Formula	Space group	Case	Theory	Result
Sc₂Ir₅GeB₂	P4/mbm	193Ir Mössbauer effect	DFT (r2SCAN)	average isomer shift relative to Ir metal -0.18 mm/s
PuOs₂Si₂	I4/mmm	(100) face, 8.2 Å slab	DFT (LDA)	net magnetic moment μ 1.00 Bohr magnetons per atom
La₆P₅	C2/m	(131) face, La₆P₅-terminated, with La₆P₅ beneath	r2SCAN+rVV10	P surface-atom displacement along the outward normal, referenced to the slab center 0.00 angstrom
Pd₅Ge	C2/m	-	HSE03	electronic density of states near the Fermi level (within about 0.2 eV) 0.421 states/eV per atom
Au₂InSnBi	C2/m	-	r2SCAN+rVV10	electron occupation of the 5d subshell per gold atom 9.6; normalized first moment of the occupied Au 5d projected density of states about E_F -5.17 eV; electron occupation of the 5s subshell per indium atom 1.3; normalized first moment of the occupied In 5s projected density of states about E_F -5.72 eV; electron occupation of the 5p subshell per indium atom 2.1; normalized first moment of the occupied In 5p projected density of states about E_F -3.94 eV
ZrTaN	P4/nmm	(001) surface	DFT (r2SCAN)	surface energy σ 1.77 J m-2
VWSe₄	P6̄m2	-	r2SCAN+rVV10	density ρ 7.40 g cm⁻³; energy relative to the most stable decomposition products 4 meV per atom; cohesive energy of the solid 4.75 eV/atom; density of states at the Fermi level 0.07 per eV per atom
Sc4Ru3Ir	Im-3m	-	DFT-PBEsol	ΔE_f -0.64 eV/atom